Compound	Symmetry	Method	Remark	Result
W5Si2B	I4/mcm	DFT (r2SCAN)	-	net magnetic moment 0.00 μB/formula unit
Pb4Cu2VZr	P4mm	HSE12s	another spin order may be lower	total spin moment 3.09 μB/formula unit